First-principles data

ZrWRh6 (P4/mmm) / DFT (r2SCAN) / formation energy from the elements: -0.52 eV atom⁻¹
LaYAuZn (F-43m) / DFT (r2SCAN) / La 5d PDOS at EF (states/eV/La atom): 0.88 / La 4f PDOS at EF (states/eV/La atom): 0.12 / Y 4d PDOS at EF (states/eV/Y atom): 0.61 / Au 5d PDOS at EF (states/eV/Au atom): 0.095 / Zn 3d PDOS at EF (states/eV/Zn atom): 0.008
EuUI6 (C2/c) / hybrid DFT (HSE06) / calculated band gap: 1.37 eV
SrS(100) (Fm-3m) with an AgInO2(01-12) (R-3m) overlayer / r²SCAN+rVV10 / work of separation W_sep: 0.746 J/m^2 / shortest film–substrate distance: 2.43 Å / interface dipole (ID): 0.762 eV
Sc2NiIr (P4/mmm) / DFT (r2SCAN) / Re(ε) at 633 nm: -4.0 / absorptive part ε2 of the complex permittivity for 633 nm light: 9.2
rutile FeF2 (P42/mnm) / DFT (r2SCAN) / formation energy from the elements: -2.37 eV atom⁻¹; vs measured: formation enthalpy -703 kJ/mol (298 K)
Mg12ZnGa3 (P4/mmm) / DFT (r2SCAN) / unscreened intraband plasma energy: 7.06 eV / smallest eigenvalue of the unscreened plasma frequency tensor: 6.63 eV / ħω of the lowest plasmon: 12.06 eV / plasmonic quality factor −ε1/ε2 at 633 nm: 1.7 / αs (opaque sample): 17 % / luminous transmittance of a 10 nm thick film: 19 %
Zr3Co2IrGa3 (P-62m) / DFT (r2SCAN) / average Bader volume of Zr: 14.0 Å³ / average Bader volume of Co: 17.5 Å³ / average Bader volume of Ir: 21.6 Å³ / average Bader volume of Ga: 15.5 Å³
YPdSn2 (P4/nmm) / DFT (r2SCAN) / Pd–Sn nearest-neighbor distance: 2.64 Å / Y–Sn nearest-neighbor distance: 3.02 Å
non-crystalline Se0.54As0.28Ge0.18 / r²SCAN+rVV10 (remark: a learned potential made the glass) / mass density ρm: 4.395 g/cm^3 / Young's modulus: 17.161 GPa / average coordination number: 2.637 / average distance between bonded atoms: 2.420 Å / ΔEf: -0.103 eV atom⁻¹
CaYRh2Zn (Imm2), (011) surface, ending in half a plane of Zn over Rh and Ca and, on the other side, ending in half a plane of Zn over Rh and Y / DFT (r2SCAN) / surface energy γ̄ (mean of top and bottom surfaces): 1.26 J/m^2 / mean surface stress (fxx + fyy)/2 (tension positive): 0.8 N/m
BaSnO3(100) (Pm-3m) with a CsBr(110) (Pm-3m) overlayer / r²SCAN+rVV10 / work of separation W_sep: 0.685 J/m^2 / shortest film–substrate distance: 2.82 Å / interface dipole (ID): -1.13 eV